First-principles data

DFT (r2SCAN) gives Ni4GeB [P21/m] a conventional cell volume (12 atoms) of 124.1 Å³.
r²SCAN+rVV10 gives Si2O3(OH)2·2H2O [Fdd2] a conventional cell volume of 1350 Å³, a number of atoms in the cell of 120 and a volume per atom of 11.25 Å³.
SCAN gives lanthanum fluoroselenide [P63mc] a unit cell volume of 147.3 Å³ and a number of atoms in the cell of 6.
DFT (PBE) predicts that PbSi2 [P-6m2] has a unit cell volume (12 atoms) of 322.3 Å³.
DFT (r2SCAN) gives Sn3SeTe2 [Immm] a volume of the conventional unit cell (Z = 2) of 367.3 Å³.
MACE-MPA-0 (machine-learned potential) predicts that Hf5Al15La3O37 [Cc] has a unit-cell volume of 2718 Å³ and a number of atoms in the cell of 240.
r²SCAN+SOC gives NiPt2W [I-4m2] a unit cell volume of 112.9 Å³, a number of atoms in the cell of 8 and a volume per atom of 14.11 Å³.
DFT (r2SCAN) gives wurtzite mercuric selenide [P63mc] a unit cell volume of 118.9 Å³ and a number of formula units Z of 2.
DFT (PBEsol) predicts that Sn3Zn3Ta2ZrMg3 [P-1] has a unit cell volume of 218.8 Å³ and a number of formula units Z of 1.
DFT (r2SCAN) gives Cu3CoDy4 [Pmm2] a volume of the conventional unit cell of 165.4 Å³ and a number of formula units Z of 1.
MACE-MPA-0 (machine-learned potential) gives PbSi [P3m1] a unit cell volume of 162.7 Å³, a number of formula units Z of 3 and a volume per atom of 27.12 Å³.
DFT (PBEsol) predicts that ullmannite-type BiIrS has a unit cell volume (Z = 4) of 230.7 Å³.
vdW-DF-C09 gives vacancy-ordered double perovskite Rb2SeBr6 [Fm-3m] a unit cell volume (Z = 4) of 1121 Å³ and a volume per atom of 31.15 Å³.
r²SCAN+U predicts that chromium orthoniobate [C2/m] has a volume of the conventional unit cell (Z = 4) of 300.2 Å³.
MACE-MPA-0 (machine-learned potential) predicts that BiLuNaI [P4/mmm] has a volume of the conventional unit cell of 126.3 Å³, a number of atoms in the cell of 4 and a volume per atom of 31.58 Å³.
GFN1-xTB (tight binding) gives Ga3InP4 [Pm] a unit cell volume of 185.2 Å³, a number of formula units Z of 1 and a volume per atom of 23.16 Å³.
DFT (r2SCAN) predicts that Pt6Ti2B [Fm-3m] has a unit cell volume (Z = 4) of 530.9 Å³.
DFT (PBEsol) gives SnZnCu2SSe3 [P1] a unit-cell volume (Z = 1) of 174.8 Å³.
DFT (r2SCAN) gives γ-trititanium pentaoxide [C2/c] a unit cell volume (32 atoms) of 341.8 Å³ and a volume per atom of 10.68 Å³.
DFT (PBE) predicts that AlGa2SbAs2 [Imm2] has a volume of the conventional unit cell of 310.3 Å³ and a number of atoms in the cell of 12.
r²SCAN+rVV10 gives silver monoxide [Cccm] a unit-cell volume of 110.6 Å³, a number of formula units Z of 4 and a volume per atom of 13.83 Å³.
rev-vdW-DF2 predicts that 2H-WSSe [P63mc] has a unit cell volume of 116.5 Å³ and a number of formula units Z of 2.
r²SCAN+D3(BJ)-ATM gives Bi3Te2Se [P-3m1] a unit cell volume (Z = 2) of 400.3 Å³.
vdW-DF2 gives AlNaS2 [R-3m] a cell volume (hexagonal axes) of 273.0 Å³ and a number of formula units Z of 3.